Calculated properties

Compound; Space group; Method; Result
InPuVCl6; P-31c; r2SCAN+U+rVV10; "abs(m_spin) on Pu (SOC) 4.56 μ_B; abs(m_spin) on V (SOC) 2.48 μ_B"
Mn2HfSe6; C2/m; r2SCAN+rVV10; abs(m_spin) on Mn (SOC) 3.23 μ_B
cubic F6 Ge1 Pu1; Fm3̄m; r2SCAN; abs(m_spin) on Pu (SOC) 3.40 μ_B
tetragonal Bi1 Ca1 Fe2 O6; I4mm; r2SCAN+U; abs(m_spin) on Fe (SOC) 3.54 μ_B
cubic Mn1 Mo1 O6 Ra2; Fm3̄m; r2SCAN+U; abs(m_spin) on Mn (SOC) 4.27 μ_B
tetragonal Cs4 S4 U1; I4̄2m; r2SCAN+rVV10; "abs(m_spin) on U (SOC) 1.64 μ_B; total spin magnetic moment with spin-orbit coupling 1.92 μB per formula unit"
BaFePoO6; C2; r2SCAN+U; "abs(m_spin) on Fe (SOC) 3.35 μ_B; total spin magnetic moment with spin-orbit coupling 4.00 μB per formula unit"
orthorhombic Bi1 N1 Sb1 Sc4; Cmcm; r2SCAN; "abs(m_spin) on Sc (SOC) 0.13 μ_B; total spin magnetic moment with spin-orbit coupling 1.08 μB per formula unit"
Mn3Sb2; R-3m; r2SCAN; abs(m_spin) on Mn (SOC) 3.77 μ_B
rhombohedral Mo1 Se10 Ta3 V1; R3m; r2SCAN+rVV10; "abs(m_spin) on Ta (SOC) 0.07 μ_B; abs(m_spin) on V (SOC) 1.10 μ_B; total spin magnetic moment with spin-orbit coupling 1.43 μB per formula unit"
RbCaNpBr6; P-31c; r2SCAN+U; "abs(m_spin) on Np (SOC) 3.65 μ_B; total spin magnetic moment with spin-orbit coupling 3.88 μB per formula unit"
tetragonal Fe1 Rh2 W1; I4/mmm; r2SCAN; "abs(m_spin) on W (SOC) 0.24 μ_B; abs(m_spin) on Fe (SOC) 2.95 μ_B; abs(m_spin) on Rh (SOC) 0.15 μ_B; total spin magnetic moment with spin-orbit coupling 2.84 μB per formula unit"
monoclinic K1 Li1 Pa1 S3; P2₁/m; r2SCAN+rVV10; abs(m_spin) on Pa (SOC) 0.80 μ_B
Mn2Co3IrGa2; P-4m2; r2SCAN; "abs(m_spin) on Mn (SOC) 3.12 μ_B; abs(m_spin) on Co (SOC) 1.10 μ_B; total spin magnetic moment with spin-orbit coupling 8.97 μB per formula unit"
Sr3PuO6; R-3; r2SCAN+U; "abs(m_spin) on Pu (SOC) 1.99 μ_B; total spin magnetic moment with spin-orbit coupling 1.91 μB per formula unit"
monoclinic Cr2 Hf1 O9 Sr3; C2; r2SCAN+U; abs(m_spin) on Cr (SOC) 1.64 μ_B